DFT results

HfNb₂Ni₆Ga₃ in Immm, orthorhombic by DFT (PBEsol) (remark: doubtful: the cell and its end members may not have kept one structure) => mixing energy relative to NbNi₂Ga and HfNi₂Ga in the Fm-3m structure -5.513 meV/atom